{"formula": "C₅H₆LiN₃O₃", "sg": "P2₁/c", "xc": "r2SCAN+rVV10", "C44 [GPa]": 10.0, "C55 [GPa]": 22.9, "C66 [GPa]": 5.9, "C15 [GPa]": 20.0, "C25 [GPa]": -1.4, "C35 [GPa]": 3.9}
{"formula": "C₂₀H₁₄CdO₁₀", "sg": "P1̄", "xc": "r2SCAN+rVV10", "C45 [GPa]": 5.4, "C46 [GPa]": -1.7, "C56 [GPa]": -3.9}
{"formula": "double perovskite UCoSr₂O₆", "xc": "r2SCAN+U", "C46 [GPa]": 2.3}
{"formula": "Ru₂MgLa₆", "sg": "C2/m", "xc": "DFT (r2SCAN)", "C44 [GPa]": 20.3, "C55 [GPa]": 19.9, "C66 [GPa]": 24.1, "C15 [GPa]": 5.3, "C25 [GPa]": -4.4, "C35 [GPa]": -1.3}
{"formula": "Bi₄Cs₆O₉", "sg": "P1̄", "xc": "DFT (r2SCAN)", "C24 [GPa]": -0.6, "C25 [GPa]": -0.3, "C26 [GPa]": -0.4, "C34 [GPa]": 3.4, "C35 [GPa]": 2.6, "C36 [GPa]": -0.6}
{"formula": "FeRu4Ga3", "sg": "I4/mmm", "xc": "DFT (r2SCAN)", "C11 [GPa]": 394, "C12 [GPa]": 120, "C13 [GPa]": 177, "C33 [GPa]": 343, "C44 [GPa]": 140, "C66 [GPa]": 83.8}
{"formula": "CrAsSe₄", "sg": "C2/m", "xc": "r2SCAN+rVV10", "C46 [GPa]": -10.9}
{"formula": "C₄H₁₄Cl₂N₂S₂Te", "sg": "P1̄", "xc": "r2SCAN+rVV10", "C11 [GPa]": 16.4, "C12 [GPa]": 7.3, "C13 [GPa]": 7.9, "C22 [GPa]": 19.9, "C23 [GPa]": 11.8, "C33 [GPa]": 28.3}
{"formula": "V₄Sr₇Te₁₂O₄₁", "sg": "P1̄", "xc": "DFT (r2SCAN)", "C45 [GPa]": 2.9, "C46 [GPa]": -1.3, "C56 [GPa]": 0.8}
{"formula": "Ga₂ZnSc₃", "sg": "P3̄m1", "xc": "DFT (r2SCAN)", "C11 [GPa]": 174, "C12 [GPa]": 50.7, "C13 [GPa]": 30.0, "C33 [GPa]": 194, "C44 [GPa]": 40.1, "C14 [GPa]": -29.1}
{"formula": "Sc3Ga", "sg": "P63/mmc", "xc": "DFT (r2SCAN)", "C11 [GPa]": 120, "C12 [GPa]": 46.7, "C13 [GPa]": 43.1, "C33 [GPa]": 128, "C44 [GPa]": 48.9}
{"formula": "ordered CaMg₀.₂Zn₀.₈", "sg": "P4/mmm", "xc": "DFT (r2SCAN)", "C11 [GPa]": 54.8, "C12 [GPa]": 22.4, "C13 [GPa]": 25.4, "C33 [GPa]": 47.9, "C44 [GPa]": 33.5, "C66 [GPa]": 28.5}
{"formula": "Y₅SiSe₄", "sg": "I4/m", "xc": "DFT (r2SCAN)", "C11 [GPa]": 165, "C12 [GPa]": 42.1, "C13 [GPa]": 24.4, "C33 [GPa]": 197, "C44 [GPa]": 33.4, "C66 [GPa]": 47.5}
{"formula": "Al₃Ca₃SbSi₂O₁₄", "sg": "P321", "xc": "DFT (r2SCAN)", "C11 [GPa]": 168, "C12 [GPa]": 83.2, "C13 [GPa]": 83.4, "C33 [GPa]": 242, "C44 [GPa]": 51.1, "C14 [GPa]": -1.7}
{"formula": "NiAg₂TeO₆", "sg": "P1̄", "xc": "r2SCAN+U", "C24 [GPa]": 18.7, "C25 [GPa]": 8.8, "C26 [GPa]": -0.6, "C34 [GPa]": 8.5, "C35 [GPa]": 0.1, "C36 [GPa]": -12.5}
{"formula": "C₁₂H₂₄MgO₂", "sg": "P1̄", "xc": "r2SCAN+rVV10", "C45 [GPa]": -0.6, "C46 [GPa]": -1.4, "C56 [GPa]": -1.9}